Computed values

When a two-dimensional structure of ZrSnSe4 in No. 10 (1 layer) is calculated with LDA, the cleaving energy is 0.26 J/m^2.

When a two-dimensional structure of ordered SnS0.75Se1.25 in No. 6 (2 layers) is calculated with PBE+D3(BJ), the cleaving energy is 0.36 J/m^2.

We ran r2SCAN with spin-orbit coupling on BiNbHTe in No. 160 and found that its mean spin-splitting energy ⟨ΔE⟩ at E_F (r²SCAN) is 153 meV.

When Al(OH)F2 in No. 141 is calculated with r2SCAN, the ΔH_f is -2.93 eV per atom.